First-principles data

| Formula | Space group | Theory | Remark | Result |
|---|---|---|---|---|
| Sr(OH)Cl (strontium hydroxychloride) | P63mc, No. 186 | r²SCAN | - | distance to the next valence band 0.00 eV |
| amorphous GeSiS (atomic ratio Ge:Si:S = 10:5:85) | - | r2SCAN+rVV10 | a learned potential made the glass | density 2.17 g/cm³ |